First-principles data

Q: What does r2SCAN meta-GGA give for Zr₂SbS (R3m, #160)?
A: The shear modulus of elasticity is 63.3 GPa, the Young's modulus is 161 GPa, the negative ratio of transverse to axial strain is 0.27, the ρ_calc is 6.68 g/cc, the bulk modulus B is 118 GPa and the Ranganathan–Ostoja-Starzewski anisotropy index is 0.54.

Task: estimate the r²SCAN+U+rVV10 shifted to the HSE06 gap result for MnHCl₄ (C2/c, #15).
Answer: calculated absorption onset energy minus bandgap 0.12 eV, direct absorption edge (α = 10 μm⁻¹) 2.60 eV, direct contribution to the absorption coefficient at 589 nm 3.0 per μm and photovoltaic efficiency limit of a 0.5 μm film from direct optical transitions 21.4 %

Task: estimate the r2SCAN meta-GGA result for titanium(II) telluride (I4₁md, #109).
Answer: interband ε2 at 0.5 eV 42, interband ε2 at 0.75 eV 47, interband ε2 at 1 eV 29, interband ε2 at 1.25 eV 22, interband ε2 at 1.5 eV 18 and interband ε2 at 2 eV 12

Task: estimate the r²SCAN with HSE06 band edges result for Cr on Mg's site in MgSeO4 (Cmcm) (in equilibrium with the phases into which the crystal would decompose) (remark: further charges may be stable).
Answer: defect formation energy at the valence band maximum (q = +2) -1.63 eV, defect formation energy at the valence band maximum (q = +1) -1.23 eV, defect formation energy at the valence band maximum (q = 0) 2.57 eV, defect formation energy at the valence band maximum (q = -1) 6.56 eV, defect formation energy at the valence band maximum (q = -2) 10.68 eV and defect formation energy at the valence band maximum (q = -3) 15.93 eV